DFT results

ilmenite-type NiO₃Ti by PBEsol => unit-cell volume (hexagonal axes) 294.1 Å³, number of formula units Z 6, volume per atom 9.802 Å³